DFT results

| crystal | symmetry | method | remark | result |
|---|---|---|---|---|
| Sc2ZrSn | P4/mmm, tetragonal | r²SCAN | - | unit cell volume (Z = 1) 91.08 Å³ |
| CaAuAg3 | I4mm, tetragonal | r2SCAN+D3(BJ)-ATM | - | unit cell volume (10 atoms) 211.3 Å³; volume per atom 21.13 Å³ |
| In2O3 | P42/nmc, tetragonal | r²SCAN | - | unit cell volume 135.1 Å³; number of atoms in the cell 10 |
| La13Sc11O36 | P-1 | r²SCAN | - | unit cell volume 819.6 Å³; number of formula units Z 1 |
| ordered W0.5Mo0.5S0.5Se1.5 | P3m1, trigonal | PBE+D3(BJ) | - | unit cell volume 230.0 Å³; number of atoms in the cell 12 |
| MnP-type NiSi | Pnma | r²SCAN | - | unit cell volume 95.12 Å³; number of formula units Z 4; volume per atom 11.89 Å³ |
| Cd3HgMn2Te6 | P3m1, trigonal | SCAN+rVV10 | not the ground state | unit cell volume 398.6 Å³; number of formula units Z 1 |
| Hf2Au | I4/mmm, tetragonal | PET-MAD-S 1.6 (machine-learned potential) | - | unit cell volume (6 atoms) 121.5 Å³ |
| chalcopyrite CuAlSe2 | - | r²SCAN | - | unit cell volume 345.8 Å³; number of atoms in the cell 16; volume per atom 21.61 Å³ |
| BaLu2Ag3 | P4/mmm | GGA-PBEsol | - | unit cell volume 146.1 Å³; number of formula units Z 1 |
| Mg3CdO4 | P4/mmm, tetragonal | r²SCAN | - | unit cell volume 84.17 Å³; number of formula units Z 1 |
| Nd5AsTe4 | I4/mmm, tetragonal | r2SCAN+rVV10 | - | unit cell volume (Z = 2) 616.6 Å³ |
| CdI2-type HfTe2 | - | BEEF-vdW | - | unit cell volume 97.17 Å³; number of formula units Z 1 |
| PbHg2ZnTe4 | R3m, rhombohedral | r²SCAN | - | unit cell volume (hexagonal axes, 24 atoms) 872.9 Å³ |
| Eu(OH)Cl | P63mc | GGA-PBE | - | unit cell volume 147.8 Å³; number of atoms in the cell 8 |
| Hf9V11Si10 | P4 | r²SCAN | - | unit cell volume 467.1 Å³; number of formula units Z 1 |
| RhNi3Pt | Cm, monoclinic | MACE-MPA-0 (machine-learned potential) | - | unit cell volume (10 atoms) 127.2 Å³ |
| YFe4Al8 | I4/mmm, tetragonal | PET-OMat-S (machine-learned potential) | - | unit cell volume 379.9 Å³; number of formula units Z 2; volume per atom 14.61 Å³ |
| Pb4C3Sn | P-43m, cubic | GGA-PBE | - | unit cell volume 193.2 Å³; number of formula units Z 1 |
| Cr2RuIr5 | Amm2, orthorhombic | r²SCAN | - | unit cell volume (16 atoms) 217.8 Å³ |
| LiFeCl4 | Cmmm, orthorhombic | GGA-PBE | not the ground state | unit cell volume (Z = 2) 274.5 Å³; volume per atom 22.87 Å³ |
| MoPdPt | Cmmm, orthorhombic | DFT-LDA | - | unit cell volume 174.2 Å³; number of formula units Z 4 |
| Sc2AgF8 | C2/m, monoclinic | HSE | - | unit cell volume (22 atoms) 282.9 Å³ |
| Hf3TiC2Ge2 | P3m1, trigonal | r2SCAN+SOC | - | unit cell volume 121.5 Å³; number of formula units Z 1 |
| antiperovskite Ba3SnO | Pm-3m, cubic | r²SCAN | - | unit cell volume 163.2 Å³; number of formula units Z 1 |
| ordered In0.5GaAl0.5O3 | Cm, monoclinic | GGA-PBE | - | unit cell volume 231.1 Å³; number of atoms in the cell 20; volume per atom 11.56 Å³ |
| ZnAgAsO4 | Cmcm, orthorhombic | GGA-PBEsol | - | unit cell volume 335.8 Å³; number of atoms in the cell 28 |
| Au2Ag | I4/mmm, tetragonal | GGA-PBEsol | - | unit cell volume 101.0 Å³; number of atoms in the cell 6 |
| Hf4InAlC2 | P-3m1 | r²SCAN | - | unit cell volume (16 atoms) 273.1 Å³; volume per atom 17.07 Å³ |
| BaIrPdIn2 | P4/nmm, tetragonal | r²SCAN | - | unit cell volume (Z = 2) 241.3 Å³; volume per atom 24.13 Å³ |
| PbCdS2 | Cm, monoclinic | DFT-LDA | - | unit cell volume 178.2 Å³; number of atoms in the cell 8 |
| Lu5Si3 | P63/mcm, hexagonal | r²SCAN | - | unit cell volume 355.7 Å³; number of atoms in the cell 16 |